{"formula": "LiCmP4O12", "sg": "C2/c, monoclinic", "xc": "r2SCAN meta-GGA", "other spins edge below the valence band top [eV]": 0.95, "other spins edge above the conduction band bottom [eV]": 0.98}
{"formula": "RbAgHfF6", "sg": "P-31c, trigonal", "xc": "r2SCAN meta-GGA", "energy above hull [meV/atom]": 46, "cohesive energy [eV/atom]": 4.91, "density [g/cm³]": 4.49, "formation energy with spin-orbit coupling [eV/atom]": -3.210}
{"formula": "Mg3Ag2", "sg": "I4/mmm, tetragonal", "xc": "r2SCAN meta-GGA", "bulk modulus [GPa]": 61}
{"formula": "BaPdS2", "sg": "Cmcm", "xc": "r2SCAN+U", "bulk modulus [GPa]": 45}